* Zr₂NiZn [P4/mmm]: mBEEF conventional cell volume (Z = 1) 69.14 Å³
* Ti₂MoZn [Fm3̄m]: PET-OMat-S (machine-learned potential) conventional cell volume (16 atoms) 251.2 Å³
* BaSrYSbO₆ [F4̄3m]: r2SCAN+rVV10 conventional cell volume (40 atoms) 581.6 Å³
* BaAs₂ [C2/c]: MS1 (remark: doubtful) conventional cell volume (12 atoms) 345.5 Å³
* AgIn₃Sn₂ [Cmmm]: r2SCAN conventional cell volume (Z = 2) 303.8 Å³
* Ba₂NiGe₃ [Fddd]: PBE conventional cell volume (Z = 16) 2555 Å³
* Ta₅Mn₄Co [P4/mmm]: HSE06 conventional cell volume (10 atoms) 142.4 Å³, volume per atom 14.24 Å³
* CuAl₅ [P4/mmm]: rMS-RPBEl conventional cell volume 92.88 Å³, number of formula units Z 1, volume per atom 15.48 Å³
* Si₇C₆Ge [R3m]: r2SCAN+rVV10 conventional cell volume (hexagonal axes, 42 atoms) 507.2 Å³
* Fe₄Ni₅ [I4/mmm]: r2SCAN conventional cell volume (Z = 2) 200.9 Å³
* spinel Mn ferrite [Fd3̄m]: rigid-ion Morse (force field) (remark: not the ground state) conventional cell volume (Z = 8) 604.2 Å³
* columbite-type stannic oxide: MACE-MPA-0 (machine-learned potential) conventional cell volume 147.4 Å³, number of formula units Z 4, volume per atom 12.29 Å³
* CuPt-ordered In₂AsSb: PBE conventional cell volume (hexagonal axes, 12 atoms) 395.6 Å³, volume per atom 32.97 Å³
* rock-salt silicon carbide: PET-OMAD-S (machine-learned potential) conventional cell volume 65.78 Å³, number of atoms in the cell 8
* ScAg₅ [P6̄2m]: r2SCAN conventional cell volume (Z = 1) 107.1 Å³
* Sc₃Ru₂Cu [Cmmm]: PET-OMat-S (machine-learned potential) conventional cell volume 200.9 Å³, number of formula units Z 2, volume per atom 16.75 Å³